First-principles data

| Compound | Symmetry | System | Functional | Remark | Result |
|---|---|---|---|---|---|
| SSeSi | Cmmm | N replacing S (NS) | r2SCAN+rVV10 with HSE06 band edges | further charges may be stable | charge-state transition level (0/−) referenced to the VBM 1.28 eV; charge-state transition level (0/−) under the CBM 1.76 eV |
| ordered Sr0.5Ca0.5Se | P4/nmm | F replacing Se (FSe), site 2c at 0.25 0.25 0.38, in the growth that favours it most | r2SCAN+rVV10 with HSE06 band edges | further charges may be stable | defect formation enthalpy with the Fermi energy at midgap 0.02 eV |
| AsP | C2/m | Ge replacing P (GeP), in the growth that favours it most | r2SCAN+rVV10 with HSE06 band edges | further charges may be stable | energy of formation for net charge +1 with the electron chemical potential at the VBM 0.15 eV; energy of formation for net charge 0 with the electron chemical potential at the VBM 0.22 eV; energy of formation for net charge -1 with the electron chemical potential at the VBM 0.55 eV |
| potassium iron vanadium chloride KFe2VCl8 | P-1 | - | r2SCAN+U+rVV10 | - | energy above the convex hull 82 meV per atom; crystallographic density D_x 2.68 g/cm³ |
| Bi3GeVMoO12 | P21/m | - | r2SCAN | - | magnetic moment per atom 0.00 μB/atom |
| bismuth scandium telluride BiSc4Te3 | I4/mmm | - | r2SCAN+rVV10 | - | mean imaginary dielectric constant ε₂ due to interband transitions at wavelengths of 800 to 2500 nm 5.1 |
| potassium sodium zinc sulfide KNaZnS2 | C2/c | - | r2SCAN+rVV10 | - | EFG V_zz (K) -1.86 ×10²¹ V/m²; quadrupole asymmetry parameter for potassium 0.97; K quadrupolar coupling constant C_Q (absolute value) 2.71 MHz; highest pure quadrupole resonance frequency of potassium 1.55 MHz; EFG V_zz (Na) 0.73 ×10²¹ V/m²; quadrupole asymmetry parameter for sodium 0.53 |
| Ca4RhCu3 | Pmm2 | - | r2SCAN | - | ε_1 at 633 nm -4.8; ε″(633 nm) 13 |
| Sr2Pd3Ga5 | Ibam | - | r2SCAN | - | ε_1 at 633 nm -11; ε″(633 nm) 12 |
| lanthanum silver oxide La3AgO6 | P2/m | vacancy on the O sublattice (VO), site 2l at 0.5 0.25 0.5 | HSE06 | further charges may be stable | charge-state transition level (2+/+) referenced to the VBM 1.77 eV; charge-state transition level (2+/+) under the CBM 0.69 eV |
| potassium lead tin arsenide K2PbSnAs2 | P3m1 | (11-20)-oriented surface, 10.5 Å film | rev-vdW-DF2 | - | surface electron affinity (EA) 3.12 eV |
| manganese iron gold nitride MnFe2AuN | P4/mmm | - | r2SCAN | - | manganese site moment 3.26 Bohr magnetons; iron site moment 2.57 Bohr magnetons; gold site moment 0.10 Bohr magnetons |